Calculated properties

Compound; Space group; Theory; Result
SnLa2SrC; P4/mmm, tetragonal; r2SCAN; "absolute value of the nuclear quadrupole coupling constant of lanthanum 175 MHz; position of the highest-frequency peak in the lanthanum NQR spectrum 37.5 MHz; tin electric field gradient (V_zz) 4.13 ×10²¹ V/m²; quadrupole asymmetry parameter for tin 0.00; carbon electric field gradient (V_zz) 0.56 ×10²¹ V/m²; quadrupole asymmetry parameter for carbon 0.00"
Ni2Rh3Cu; C2/c; r2SCAN; "absolute value of the nuclear quadrupole coupling constant of copper 1.58 MHz; position of the highest-frequency peak in the copper NQR spectrum 0.853 MHz"
MgBiLiO4; Imma, orthorhombic; r2SCAN; "absolute value of the nuclear quadrupole coupling constant of bismuth 428 MHz; position of the highest-frequency peak in the bismuth NQR spectrum 69.7 MHz; magnesium electric field gradient (V_zz) 0.85 ×10²¹ V/m²; quadrupole asymmetry parameter for magnesium 0.55; absolute value of the nuclear quadrupole coupling constant of magnesium 4.08 MHz; position of the highest-frequency peak in the magnesium NQR spectrum 1.16 MHz"
Ga5CuPd; C2/c, monoclinic; r2SCAN; "absolute value of the nuclear quadrupole coupling constant of copper 10.0 MHz; position of the highest-frequency peak in the copper NQR spectrum 5.13 MHz"
SrGaOsO5; C2/c; r2SCAN; "absolute value of the nuclear quadrupole coupling constant of gallium 10.1 MHz; position of the highest-frequency peak in the gallium NQR spectrum 5.06 MHz"
MgMnVP2O8F2; P1, triclinic; r2SCAN+U; "absolute value of the nuclear quadrupole coupling constant of manganese 39.4 MHz; position of the highest-frequency peak in the manganese NQR spectrum 11.2 MHz; vanadium electric field gradient (V_zz) 6.56 ×10²¹ V/m²; quadrupole asymmetry parameter for vanadium 0.51; absolute value of the nuclear quadrupole coupling constant of vanadium 8.24 MHz; position of the highest-frequency peak in the vanadium NQR spectrum 1.72 MHz"
MgPd5Bi; P4/mmm; r2SCAN; "absolute value of the nuclear quadrupole coupling constant of bismuth 230 MHz; position of the highest-frequency peak in the bismuth NQR spectrum 38.3 MHz"
RbNaPoCl6; P312; r2SCAN+rVV10; "absolute value of the nuclear quadrupole coupling constant of chlorine 29.4 MHz; position of the highest-frequency peak in the chlorine NQR spectrum 14.8 MHz"
Zn4MnHf; F-43m, cubic; r2SCAN; "absolute value of the nuclear quadrupole coupling constant of manganese 14.0 MHz; position of the highest-frequency peak in the manganese NQR spectrum 4.21 MHz; zinc electric field gradient (V_zz) 1.02 ×10²¹ V/m²; quadrupole asymmetry parameter for zinc 0.08; absolute value of the nuclear quadrupole coupling constant of zinc 3.02 MHz; position of the highest-frequency peak in the zinc NQR spectrum 0.904 MHz"
LaTi2Pt2; I4/mmm; r2SCAN; "absolute value of the nuclear quadrupole coupling constant of titanium 15.8 MHz; position of the highest-frequency peak in the titanium NQR spectrum 3.38 MHz"
NbTiLaGe2; I-4m2, tetragonal; r2SCAN; "absolute value of the nuclear quadrupole coupling constant of titanium 11.7 MHz; position of the highest-frequency peak in the titanium NQR spectrum 2.49 MHz; niobium electric field gradient (V_zz) -0.98 ×10²¹ V/m²; quadrupole asymmetry parameter for niobium 0.37; absolute value of the nuclear quadrupole coupling constant of niobium 7.61 MHz; position of the highest-frequency peak in the niobium NQR spectrum 1.25 MHz"
AgNaRbCl3; P21/m, monoclinic; r2SCAN+rVV10; "absolute value of the nuclear quadrupole coupling constant of sodium 0.975 MHz; position of the highest-frequency peak in the sodium NQR spectrum 0.545 MHz; silver electric field gradient (V_zz) -4.46 ×10²¹ V/m²; quadrupole asymmetry parameter for silver 0.89"
Rb2CrCl2F4; I4/mmm; r2SCAN+U; "absolute value of the nuclear quadrupole coupling constant of chromium 22.9 MHz; position of the highest-frequency peak in the chromium NQR spectrum 11.5 MHz; chlorine electric field gradient (V_zz) 13.5 ×10²¹ V/m²; quadrupole asymmetry parameter for chlorine 0.00; absolute value of the nuclear quadrupole coupling constant of chlorine 26.7 MHz; position of the highest-frequency peak in the chlorine NQR spectrum 13.3 MHz"
Ta2CuSe6; C2/m, monoclinic; r2SCAN+rVV10; "absolute value of the nuclear quadrupole coupling constant of tantalum 813 MHz; position of the highest-frequency peak in the tantalum NQR spectrum 158 MHz"
Bi2CmTiNbO9; P21, monoclinic; r2SCAN; "absolute value of the nuclear quadrupole coupling constant of niobium 32.3 MHz; position of the highest-frequency peak in the niobium NQR spectrum 5.12 MHz"
TcNbS4; Pm, monoclinic; r2SCAN+rVV10; "absolute value of the nuclear quadrupole coupling constant of technetium 33.3 MHz; position of the highest-frequency peak in the technetium NQR spectrum 5.53 MHz"
PdNiTi; C2/m, monoclinic; r2SCAN; "absolute value of the nuclear quadrupole coupling constant of nickel 22.6 MHz; position of the highest-frequency peak in the nickel NQR spectrum 11.9 MHz; palladium electric field gradient (V_zz) -5.10 ×10²¹ V/m²; quadrupole asymmetry parameter for palladium 0.64; absolute value of the nuclear quadrupole coupling constant of palladium 81.4 MHz; position of the highest-frequency peak in the palladium NQR spectrum 22.9 MHz"
RuScYO6; P-31c, trigonal; r2SCAN; "absolute value of the nuclear quadrupole coupling constant of oxygen 2.92 MHz; position of the highest-frequency peak in the oxygen NQR spectrum 0.844 MHz"
NiTaSe5; Cmcm, orthorhombic; r2SCAN+rVV10; "absolute value of the nuclear quadrupole coupling constant of tantalum 347 MHz; position of the highest-frequency peak in the tantalum NQR spectrum 73.3 MHz"
HfZr2N; Immm; r2SCAN; "absolute value of the nuclear quadrupole coupling constant of zirconium 29.3 MHz; position of the highest-frequency peak in the zirconium NQR spectrum 8.51 MHz; nitrogen electric field gradient (V_zz) -1.69 ×10²¹ V/m²; quadrupole asymmetry parameter for nitrogen 0.21; absolute value of the nuclear quadrupole coupling constant of nitrogen 0.835 MHz; position of the highest-frequency peak in the nitrogen NQR spectrum 0.671 MHz"
Ga2ZnCu4Sc; R-3m, rhombohedral; r2SCAN; "absolute value of the nuclear quadrupole coupling constant of zinc 0.428 MHz; position of the highest-frequency peak in the zinc NQR spectrum 0.128 MHz; gallium electric field gradient (V_zz) 6.67 ×10²¹ V/m²; quadrupole asymmetry parameter for gallium 0.00; absolute value of the nuclear quadrupole coupling constant of gallium 27.6 MHz; position of the highest-frequency peak in the gallium NQR spectrum 13.8 MHz"
BiPdSb; P21/m, monoclinic; r2SCAN+rVV10; "absolute value of the nuclear quadrupole coupling constant of bismuth 60.0 MHz; position of the highest-frequency peak in the bismuth NQR spectrum 9.55 MHz; antimony electric field gradient (V_zz) 7.13 ×10²¹ V/m²; quadrupole asymmetry parameter for antimony 0.36; absolute value of the nuclear quadrupole coupling constant of antimony 93.6 MHz; position of the highest-frequency peak in the antimony NQR spectrum 27.4 MHz"
GaTaP2O12S; Cc, monoclinic; r2SCAN; "absolute value of the nuclear quadrupole coupling constant of tantalum 1147 MHz; position of the highest-frequency peak in the tantalum NQR spectrum 237 MHz; sulfur electric field gradient (V_zz) -2.89 ×10²¹ V/m²; quadrupole asymmetry parameter for sulfur 0.33; absolute value of the nuclear quadrupole coupling constant of sulfur 4.84 MHz; position of the highest-frequency peak in the sulfur NQR spectrum 2.46 MHz"
Pt2ScGe; Cmcm, orthorhombic; r2SCAN; "absolute value of the nuclear quadrupole coupling constant of germanium 23.0 MHz; position of the highest-frequency peak in the germanium NQR spectrum 3.55 MHz"
CdLa2BaO5; I4/mcm, tetragonal; r2SCAN; "absolute value of the nuclear quadrupole coupling constant of lanthanum 28.8 MHz; position of the highest-frequency peak in the lanthanum NQR spectrum 5.70 MHz; cadmium electric field gradient (V_zz) -12.3 ×10²¹ V/m²; quadrupole asymmetry parameter for cadmium 0.00"
Pt4Ca2Si3As; P-4m2, tetragonal; r2SCAN; "absolute value of the nuclear quadrupole coupling constant of arsenic 71.7 MHz; position of the highest-frequency peak in the arsenic NQR spectrum 35.9 MHz"
MoAc2YO6; P21/c, monoclinic; r2SCAN+U; "absolute value of the nuclear quadrupole coupling constant of molybdenum 0.313 MHz; position of the highest-frequency peak in the molybdenum NQR spectrum 0.086 MHz"
RuFeSrGe2; I-4m2, tetragonal; r2SCAN; "absolute value of the nuclear quadrupole coupling constant of germanium 34.8 MHz; position of the highest-frequency peak in the germanium NQR spectrum 5.76 MHz"
AlTh2Si2; Immm, orthorhombic; r2SCAN; "absolute value of the nuclear quadrupole coupling constant of aluminum 9.64 MHz; position of the highest-frequency peak in the aluminum NQR spectrum 2.86 MHz; silicon electric field gradient (V_zz) -3.36 ×10²¹ V/m²; quadrupole asymmetry parameter for silicon 0.96"
InNi2Mg; P4/mmm, tetragonal; r2SCAN; "absolute value of the nuclear quadrupole coupling constant of nickel 1.78 MHz; position of the highest-frequency peak in the nickel NQR spectrum 0.979 MHz; indium electric field gradient (V_zz) 4.26 ×10²¹ V/m²; quadrupole asymmetry parameter for indium 0.00; absolute value of the nuclear quadrupole coupling constant of indium 79.6 MHz; position of the highest-frequency peak in the indium NQR spectrum 13.3 MHz"
Ga2CuPdSr; I-4m2, tetragonal; r2SCAN; "absolute value of the nuclear quadrupole coupling constant of palladium 115 MHz; position of the highest-frequency peak in the palladium NQR spectrum 34.4 MHz; copper electric field gradient (V_zz) 1.40 ×10²¹ V/m²; quadrupole asymmetry parameter for copper 0.00; absolute value of the nuclear quadrupole coupling constant of copper 7.44 MHz; position of the highest-frequency peak in the copper NQR spectrum 3.72 MHz"
ZnInSb; Pnma; r2SCAN+rVV10; "absolute value of the nuclear quadrupole coupling constant of indium 80.7 MHz; position of the highest-frequency peak in the indium NQR spectrum 13.0 MHz; antimony electric field gradient (V_zz) 4.11 ×10²¹ V/m²; quadrupole asymmetry parameter for antimony 0.23; absolute value of the nuclear quadrupole coupling constant of antimony 54.0 MHz; position of the highest-frequency peak in the antimony NQR spectrum 16.0 MHz"